First-principles data

Crystal  Space group  Case  Method  Remark  Result
orthorhombic Au5Ag3  Pmm2  -  r²SCAN  -  absorption cross section per unit volume of a small sphere in water from 400 to 700 nm 35 μm²/μm³; absorption cross section per unit volume of a small sphere in water from 700 to 1350 nm 0.91 μm²/μm³
orthorhombic InBi2AgS5  Cmc2_1  bismuth antisite on the indium site (Bi_In), in the growth that favours it most  r²SCAN with HSE06 band edges  further charges may be stable  defect formation energy at the valence band maximum (q = 0) -0.10 eV
VCoSn4  P4/nbm  (110) surface  r²SCAN  on the second side of (110), next to Co and V  r2SCAN H2* dissociation barrier 0.09 eV; H2 dissociation TS energy (r2SCAN) -0.13 eV; adsorption energy ΔE_ads of H2 dissociated into neighboring fragments, calculated with r2SCAN -0.31 eV
rhombohedral Ga2Rh4CaSi  R-3m  -  r²SCAN  -  shortest Rh–Si bond length 2.30 angstrom; shortest Rh–Ga bond length 2.49 angstrom; shortest Ca–Rh bond length 2.94 angstrom
hexagonal Sn2GaCa6  P-62m  -  r²SCAN  -  dip position in the reflection spectrum 420 nm; dip reflectance 31 %
orthorhombic Ga4AgCuVZr  Pmm2  -  MACE-MPA-0 (machine-learned potential)  -  ΔH_mix relative to ZrVCu2Ga4 (P4mm) and ZrVAg2Ga4 (P4mm) 11.83 meV/atom
tetragonal potassium azide (001) on a cubic silicon(100) substrate  -  -  r²SCAN+rVV10  -  shortest interfacial contact distance 1.77 angstrom; interfacial dipole shift -0.305 eV
Ca2HfZrO6  P21/c  -  r²SCAN shifted to the HSE06 gap  -  n(589 nm) nearly ⊥ ab 1.99; RI at 589 nm (along b) 2.01; RI at 589 nm (vibration direction 3° from a) 2.01
rhombohedral Nb5CN4  R-3m  -  SevenNet-0 (machine-learned potential)  -  G_H 59.69 GPa; E_VRH 166.4 GPa; elastic stiffness c11 338.4 GPa; elastic stiffness c12 209.0 GPa; elastic stiffness c13 233.2 GPa; elastic stiffness c33 323.7 GPa
F-43m AlAs(110) on C2/c Nb2O5(100)  -  -  r²SCAN+rVV10 with HSE06 band edges  -  valence-band edge of the film above that of the substrate 2.90 eV; conduction-band edge of the film above that of the substrate 0.775 eV
rhombohedral InSr2KBr6  R3  -  r²SCAN  -  V/N 39 Å³/atom
monoclinic Ir3Ag2O8  C2/m  -  r²SCAN  -  C46 -11.3 GPa
orthorhombic Ag2GeO3  Cmc2_1  -  r²SCAN  -  root-mean-square displacement of oxygen atoms along a at 298 K 0.140 angstrom; rms vibrational amplitude of O in the b direction at 298 K 0.111 angstrom; root mean square atomic displacement (O, ∥ c, 298 K) 0.136 angstrom
rhombohedral GaB4P5  R3m  -  LDA  -  density of states N(E) averaged over approximately E_F ± 0.4 eV 0.093 states/eV per atom
tetragonal NbCs2F4  I4/mmm  -  HSE06  -  min. optical phonon freq. at Γ (imag. as negative) 25.36 1/cm
rhombohedral ZnPd6Ca2B  R-3m  -  r²SCAN  -  interband ε_2 at 0.5 eV 34; interband ε_2 at 0.75 eV 16; interband ε_2 at 1 eV 20; interband ε_2 at 1.25 eV 22; interband ε_2 at 1.5 eV 24; interband ε_2 at 2 eV 26
hexagonal Nb3PSe3  P6_3/m  -  r²SCAN  -  absorption cross section per unit volume of a small sphere in water from 400 to 700 nm 18 μm²/μm³; absorption cross section per unit volume of a small sphere in water from 700 to 1350 nm 5.6 μm²/μm³
tetragonal TaCrCa2O6  I4/m  -  r²SCAN+U  -  E above hull 27 meV/atom; crystallographic density D_x 5.88 g/cm3; DFT+SOC formation energy -3.176 eV atom⁻¹
NH4NaSO4·2H2O  P212121  -  r²SCAN and r²SCAN+rVV10  signs depend on the cell's orientation  ionic Pockels tensor component r41^ion 0.65 pm/V; ionic Pockels tensor component r52^ion 0.21 pm/V; ionic Pockels tensor component r63^ion -0.16 pm/V
orthorhombic MgBaO2  Cmcm  oxygen self-interstitial (O_i)  r²SCAN with HSE06 band edges  further charges may be stable  ε(0/-) − E_v 2.74 eV; E_c − ε(0/-) 1.95 eV; ε(-/2-) − E_v 3.34 eV; E_c − ε(-/2-) 1.35 eV
triclinic Ta2CoS6  P-1  -  r²SCAN+rVV10  -  V/N 21 Å³/atom
monoclinic Ta2SnO6  C2  -  r²SCAN  -  ΔH_f -2.6 eV atom⁻¹
rock-salt RbF(100) slab  -  outermost layer RbF, subsurface RbF  r²SCAN  -  height of occupied surface states above the valence-band maximum (VBM) 0.14 eV; isotropic part of the surface stress tensor (positive for tension) 0.5 N/m
trigonal SnSrSeO6  P312  on the lattice of SrSnTeO6  PBE0-1/3  -  min. optical phonon freq. at Γ (imag. as negative) 107.4 1/cm
tetragonal Pd3MgLa2Sb4  P-4m2  -  r²SCAN  -  ω_p 3.10 eV; root-mean-square Fermi velocity 5.46 ×10⁵ m/s; ρλ 33.0 ×10⁻¹⁶ Ω m²; lowest Drude plasma frequency 1.01 eV; largest principal value of ω_p 3.73 eV; ρ_0λ along the best axis 23.1 ×10⁻¹⁶ Ω m²
rhombohedral TiHf3N4  R-3m  -  GGA-PBEsol  -  bulk modulus K 282 GPa
orthorhombic PtSmGe2  Immm  -  r²SCAN  -  distance between nearest germanium atoms 2.41 angstrom; shortest Pt–Ge bond length 2.49 angstrom; shortest Sm–Ge bond length 3.03 angstrom
triclinic C4H10CaN8O6  P-1  -  r²SCAN+rVV10  -  E above hull 247 meV/atom; cohesive energy of the solid 4.48 eV atom⁻¹; crystallographic density D_x 1.95 g/cm3
wurtzite GaN  P63mc  Ca on Ga's site next to Cd on Ga's site  r²SCAN  -  lowest energy found relative to the nearest-neighbour configuration for defects 4.5 Å apart in charge state -2 -0.23 eV
tetragonal Hf5ScSi4  P4/m  -  r²SCAN  -  maximum ρλ over the transport axes 26.6 ×10⁻¹⁶ Ω m²; spin polarization of the current 18 %
cubic PtFeMo3N  P2_13  -  r²SCAN  -  shear modulus μ 111 GPa; Young's modulus of elasticity 293 GPa; lateral contraction ratio ν 0.32; crystallographic density D_x 11.8 g/cm3; bulk modulus of elasticity 279 GPa; universal anisotropy 0.15
tetragonal GaRh2Si  P4/mmm  -  r²SCAN  metallic, and in good metals electrons carry most of the heat  bulk-to-shear modulus ratio 4.58; longitudinal sound velocity 5.33 km s⁻¹; transverse elastic wave velocity v_t 2.19 km s⁻¹; mean sound velocity v_m 2.48 km s⁻¹; θ_Debye 312 K; amorphous limit of the lattice thermal conductivity 0.96 W m-1 K-1